Calculated properties

Q: What does PET-MAD-S 1.6 (machine-learned potential) give for ZrTl6 [Fm-3m, #225]?
A: The formation energy from the elements is 0.03 eV per atom.